First-principles data

lithium vanadium disulfide (LiVS2) (space group No. 12) by LDA (VWN) => total magnetic moment 0.00 μB per formula unit
SnTlIF2 (space group No. 8) by r2SCAN => total magnetic moment 0.00 μB per formula unit
Cs9Ni8O17 (cesium nickel oxide) (space group No. 2) by r2SCAN (remark: the magnetic order is undecided) => total magnetic moment 8.00 μB per formula unit
Bi2NpO6 (bismuth neptunium oxide) (space group No. 58) by r2SCAN+U => total magnetic moment 1.00 μB per formula unit
Mg7PbAg16Ge8Se32 (space group No. 81) by HSEsol => total magnetic moment 0.00 μB per formula unit
Ac2LiNaO2Te2 (space group No. 49) by r2SCAN+rVV10 => total magnetic moment 0.00 μB per formula unit
AlWO5 (aluminum tungsten oxide) (space group No. 14) by r2SCAN+rVV10 (remark: the magnetic order is undecided) => total magnetic moment 0.46 μB per formula unit
MnNi6Rh5 (space group Immm) by r2SCAN => total magnetic moment 13.65 μB per formula unit
tetraarsenic tetraselenide (As4Se4) (space group No. 14) by r2SCAN+rVV10 => total magnetic moment 0.00 μB per formula unit
NaMoGa2F6 (sodium molybdenum gallium fluoride) (space group No. 225) by HSE06 (remark: another spin order may be lower) => total magnetic moment 3.0 μB per formula unit
Be2Mg4CaSr2N6 (space group No. 8) by HSEsol => total magnetic moment 0.00 μB per formula unit
Mn2HfWO8 (manganese hafnium tungsten oxide) (space group No. 65) by MS-PBEl (remark: other calculations of this phase find no net moment) => total magnetic moment 8.00 μB per formula unit